1. Li2Cr(CO3)(PO4) (space group P21): r²SCAN+U mean electron mass 18.00 m_e
2. KBa₂BiO₅ (space group No. 71): PBEsol mean electron mass 0.72 m_e
3. NaTl₂YF₆ (space group No. 12): r2SCAN mean electron mass 0.50 m_e
4. AgScS₂ (space group No. 12): r2SCAN mean electron mass 0.72 m_e
5. Ra₂ScO₃Cl (space group No. 129): r2SCAN mean electron mass 0.69 m_e
6. Cs₂AcNpSe₄ (space group No. 10): r²SCAN+rVV10 mean electron mass 0.50 m_e
7. CsGaCdBr₆ (space group No. 149): r2SCAN mean electron mass 0.77 m_e
8. CaLa₂S₄ (space group No. 122): r2SCAN mean electron mass 0.83 m_e
9. calcite-type NaNO₃: r2SCAN mean electron mass 2.60 m_e
10. LiAcUO₅ (space group No. 15): r2SCAN mean electron mass 33.00 m_e
11. double perovskite Cs₂NaDyCl₆: r²SCAN+rVV10 mean electron mass 1.50 m_e
12. KNa2InCl4 (space group P2/m): r²SCAN+rVV10 mean electron mass 0.83 m_e
13. CdI3 (space group C2): LDA (remark: doubtful: it relaxed to a cell whose proportions differ from the given one's by over 8%) mean electron mass 3.86 m_e
14. NaLiZrF₆ (space group No. 149): WC (remark: doubtful) mean electron mass 7.27 m_e
15. AgAu2TeSe3Cl (space group Cm): r2SCAN (remark: doubtful) mean electron mass 0.87 m_e
16. TlBiVI6 (space group P312): r²SCAN+U+rVV10 mean electron mass 0.83 m_e
17. TmInSnCl₆ (space group No. 149): r²SCAN+rVV10 mean electron mass 1.50 m_e
18. C₄H₆N₂S₂Sn (space group No. 59): r²SCAN+rVV10+SOC mean electron mass 1.22 m_e
19. CaSiPAs (space group No. 24): TASK (remark: doubtful) mean electron mass 0.56 m_e
20. ordered In₀.₅Al₀.₅Cl₂ (space group No. 62): r²SCAN+rVV10 mean electron mass 1.10 m_e
21. Ba₂Sr₂Bi₂O (space group No. 139): AM05 mean electron mass 0.17 m_e
22. ScZnAsO (space group No. 129): PBEsol mean electron mass 1.83 m_e
23. Li₂BeSnSe₄ (space group No. 82), P = 1.5 GPa: LDA mean electron mass 0.28 m_e
24. Pb₂SnZnTe₄ (space group No. 6): PBEsol (remark: doubtful) mean electron mass 0.21 m_e